Simulation summary

r2SCAN meta-GGA predicts that the Ca-Zr-Ir compound CaZr2Ir2 (space group I4/mmm) has a main component V_zz of the EFG tensor at Ca of 1.52 ×10²¹ V/m², a η of the EFG at Ca of 0.00, a modulus of the calcium nuclear quadrupole coupling e²Qq/h of 1.50 MHz, a highest ν_NQR(Ca) of 0.321 MHz, a main component V_zz of the EFG tensor at Zr of 7.48 ×10²¹ V/m² and a η of the EFG at Zr of 0.00.
r2SCAN+rVV10 predicts that the rubidium lithium manganese telluride RbLiMnTe2 (space group I-4m2) has a main component V_zz of the EFG tensor at Rb of -0.50 ×10²¹ V/m², a η of the EFG at Rb of 0.00, a modulus of the rubidium nuclear quadrupole coupling e²Qq/h of 1.62 MHz, a highest ν_NQR(Rb) of 0.810 MHz, a main component V_zz of the EFG tensor at Li of 0.00 ×10²¹ V/m² and a main component V_zz of the EFG tensor at Mn of 0.97 ×10²¹ V/m².
r2SCAN meta-GGA gives the uranium rhenium silicide U4Re7Si6 (space group Im-3m) a main component V_zz of the EFG tensor at Si of 0.37 ×10²¹ V/m² and a η of the EFG at Si of 0.00.
r2SCAN meta-GGA predicts that the yttrium manganese nickel silicide YMnNiSi2 (space group I-4m2) has a main component V_zz of the EFG tensor at Ni of 1.47 ×10²¹ V/m², a η of the EFG at Ni of 0.00, a modulus of the nickel nuclear quadrupole coupling e²Qq/h of 5.75 MHz, a highest ν_NQR(Ni) of 2.87 MHz, a main component V_zz of the EFG tensor at Si of -2.19 ×10²¹ V/m² and a η of the EFG at Si of 0.75.
r2SCAN+rVV10 gives ordered CdTe0.5Se0.5 (space group P3m1) a main component V_zz of the EFG tensor at Te of 7.07 ×10²¹ V/m², a η of the EFG at Te of 0.00, a main component V_zz of the EFG tensor at Se of -3.00 ×10²¹ V/m² and a η of the EFG at Se of 0.00.
r2SCAN meta-GGA gives the Mg-Cu-In compound Mg5CuIn4 (space group P4/mmm) a main component V_zz of the EFG tensor at Cu of 2.03 ×10²¹ V/m², a η of the EFG at Cu of 0.00, a modulus of the copper nuclear quadrupole coupling e²Qq/h of 10.8 MHz and a highest ν_NQR(Cu) of 5.41 MHz.
r2SCAN meta-GGA predicts that the Sc-Ni-Pt compound ScNiPt2 (space group I4/mmm) has a main component V_zz of the EFG tensor at Sc of -2.08 ×10²¹ V/m², a modulus of the scandium nuclear quadrupole coupling e²Qq/h of 11.1 MHz and a highest ν_NQR(Sc) of 2.37 MHz.
r2SCAN meta-GGA predicts that the La-Cu-Au compound La3CuAu2 (space group Cmmm) has a main component V_zz of the EFG tensor at Cu of 1.02 ×10²¹ V/m², a η of the EFG at Cu of 0.65, a modulus of the copper nuclear quadrupole coupling e²Qq/h of 5.42 MHz and a highest ν_NQR(Cu) of 2.90 MHz.
r2SCAN meta-GGA gives KHTeOF4 (space group P21) a main component V_zz of the EFG tensor at K of 1.80 ×10²¹ V/m², a η of the EFG at K of 0.52, a modulus of the potassium nuclear quadrupole coupling e²Qq/h of 2.62 MHz, a highest ν_NQR(K) of 1.37 MHz, a main component V_zz of the EFG tensor at H of 3.48 ×10²¹ V/m² and a η of the EFG at H of 0.11.
r2SCAN+rVV10 predicts that Ag2NbF8 (space group C2/m) has a main component V_zz of the EFG tensor at Ag of 8.01 ×10²¹ V/m², a η of the EFG at Ag of 0.87, a main component V_zz of the EFG tensor at Nb of 3.90 ×10²¹ V/m², a η of the EFG at Nb of 0.24, a modulus of the niobium nuclear quadrupole coupling e²Qq/h of 30.2 MHz and a highest ν_NQR(Nb) of 5.01 MHz.
r2SCAN meta-GGA predicts that the calcium ruthenium rhodium arsenide CaRuRhAs2 (space group I-4m2) has a main component V_zz of the EFG tensor at As of -3.18 ×10²¹ V/m², a η of the EFG at As of 0.31, a modulus of the arsenic nuclear quadrupole coupling e²Qq/h of 23.9 MHz and a highest ν_NQR(As) of 12.1 MHz.
r2SCAN+U gives the strontium zinc iron oxide Sr2ZnFeO6 (space group Fm-3m) a main component V_zz of the EFG tensor at Sr of 0.00 ×10²¹ V/m², a main component V_zz of the EFG tensor at Zn of 0.00 ×10²¹ V/m², a main component V_zz of the EFG tensor at Fe of 0.00 ×10²¹ V/m², a main component V_zz of the EFG tensor at O of 10.2 ×10²¹ V/m², a η of the EFG at O of 0.00 and a modulus of the oxygen nuclear quadrupole coupling e²Qq/h of 6.33 MHz.
r2SCAN+rVV10 gives C14H16CdN2O6 (space group P2_1/c) a main component V_zz of the EFG tensor at N of -7.41 ×10²¹ V/m², a η of the EFG at N of 0.23, a modulus of the nitrogen nuclear quadrupole coupling e²Qq/h of 3.66 MHz, a highest ν_NQR(N) of 2.96 MHz, a main component V_zz of the EFG tensor at Cd of -5.10 ×10²¹ V/m² and a η of the EFG at Cd of 0.67.
r2SCAN meta-GGA predicts that Na3Cr3SiS8 (space group R-3m) has a main component V_zz of the EFG tensor at Na of -0.58 ×10²¹ V/m², a η of the EFG at Na of 0.29, a modulus of the sodium nuclear quadrupole coupling e²Qq/h of 1.47 MHz, a highest ν_NQR(Na) of 0.744 MHz, a main component V_zz of the EFG tensor at Cr of 0.78 ×10²¹ V/m² and a η of the EFG at Cr of 0.30.
r2SCAN+rVV10 gives NaAgC5O5·2H2O (space group Pbcm) a main component V_zz of the EFG tensor at Na of -0.61 ×10²¹ V/m², a η of the EFG at Na of 0.02, a modulus of the sodium nuclear quadrupole coupling e²Qq/h of 1.54 MHz, a highest ν_NQR(Na) of 0.769 MHz, a main component V_zz of the EFG tensor at Ag of -10.7 ×10²¹ V/m² and a η of the EFG at Ag of 0.95.
r2SCAN+rVV10 gives K3ZrS3 (space group C2/m) a main component V_zz of the EFG tensor at Zr of -7.88 ×10²¹ V/m², a η of the EFG at Zr of 0.52, a modulus of the zirconium nuclear quadrupole coupling e²Qq/h of 33.6 MHz and a highest ν_NQR(Zr) of 9.60 MHz.
r2SCAN meta-GGA gives RbAl(SeO3)(SeO4) (space group R-3m) a main component V_zz of the EFG tensor at Al of 1.46 ×10²¹ V/m², a η of the EFG at Al of 0.00, a modulus of the aluminum nuclear quadrupole coupling e²Qq/h of 5.19 MHz and a highest ν_NQR(Al) of 1.56 MHz.
r2SCAN meta-GGA predicts that LiHgPd2F8 (space group C2/m) has a main component V_zz of the EFG tensor at Li of -0.054 ×10²¹ V/m², a modulus of the lithium nuclear quadrupole coupling e²Qq/h of 0.052 MHz and a highest ν_NQR(Li) of 0.027 MHz.
r2SCAN+rVV10 predicts that Pd5SbSe2 (space group I4/mmm) has a main component V_zz of the EFG tensor at Sb of 1.90 ×10²¹ V/m², a η of the EFG at Sb of 0.00, a modulus of the antimony nuclear quadrupole coupling e²Qq/h of 25.0 MHz, a highest ν_NQR(Sb) of 7.49 MHz, a main component V_zz of the EFG tensor at Se of 2.60 ×10²¹ V/m² and a η of the EFG at Se of 0.00.
r2SCAN+rVV10 gives the Sr-Rh-Pd-Bi compound SrRhPdBi2 (space group P2_1/m) a main component V_zz of the EFG tensor at Sr of -2.29 ×10²¹ V/m², a η of the EFG at Sr of 0.69, a modulus of the strontium nuclear quadrupole coupling e²Qq/h of 16.9 MHz, a highest ν_NQR(Sr) of 2.71 MHz, a main component V_zz of the EFG tensor at Rh of -2.51 ×10²¹ V/m² and a η of the EFG at Rh of 0.89.
r2SCAN meta-GGA predicts that Na2N2O3·H2O (space group Pbcm) has a main component V_zz of the EFG tensor at H of 3.45 ×10²¹ V/m², a η of the EFG at H of 0.12, a modulus of the hydrogen nuclear quadrupole coupling e²Qq/h of 0.239 MHz and a highest ν_NQR(H) of 0.186 MHz.
r2SCAN meta-GGA gives the Ca-Ag-In compound CaAg3In2 (space group Cmcm) a main component V_zz of the EFG tensor at Ca of 1.15 ×10²¹ V/m², a η of the EFG at Ca of 0.19, a modulus of the calcium nuclear quadrupole coupling e²Qq/h of 1.13 MHz, a highest ν_NQR(Ca) of 0.242 MHz, a main component V_zz of the EFG tensor at In of -7.12 ×10²¹ V/m² and a η of the EFG at In of 0.94.
r2SCAN+U predicts that the cesium vanadium oxide Cs2V2O5 (space group C2/m) has a main component V_zz of the EFG tensor at Cs of 9.03 ×10²¹ V/m², a η of the EFG at Cs of 0.63, a modulus of the cesium nuclear quadrupole coupling e²Qq/h of 0.749 MHz, a highest ν_NQR(Cs) of 0.154 MHz, a main component V_zz of the EFG tensor at V of 8.67 ×10²¹ V/m² and a η of the EFG at V of 0.62.
r2SCAN meta-GGA gives SmCoC2 (space group Cc) a main component V_zz of the EFG tensor at Co of -4.44 ×10²¹ V/m², a η of the EFG at Co of 0.68, a modulus of the cobalt nuclear quadrupole coupling e²Qq/h of 45.1 MHz and a highest ν_NQR(Co) of 9.18 MHz.
r2SCAN meta-GGA gives A15 Nb3Si (space group Pm-3n) a main component V_zz of the EFG tensor at Nb of 12.2 ×10²¹ V/m², a η of the EFG at Nb of 0.00, a modulus of the niobium nuclear quadrupole coupling e²Qq/h of 94.2 MHz, a highest ν_NQR(Nb) of 15.7 MHz and a main component V_zz of the EFG tensor at Si of 0.00 ×10²¹ V/m².
r2SCAN meta-GGA gives the cobalt cadmium nitride Co3CdN (space group Pm-3m) a main component V_zz of the EFG tensor at Co of 1.17 ×10²¹ V/m², a η of the EFG at Co of 0.00, a modulus of the cobalt nuclear quadrupole coupling e²Qq/h of 11.9 MHz, a highest ν_NQR(Co) of 2.55 MHz, a main component V_zz of the EFG tensor at Cd of 0.00 ×10²¹ V/m² and a main component V_zz of the EFG tensor at N of 0.00 ×10²¹ V/m².
r2SCAN meta-GGA gives the Ni-Ga compound NiGa2 (space group I4/mmm) a main component V_zz of the EFG tensor at Ni of -2.29 ×10²¹ V/m², a η of the EFG at Ni of 0.00, a modulus of the nickel nuclear quadrupole coupling e²Qq/h of 8.97 MHz and a highest ν_NQR(Ni) of 4.48 MHz.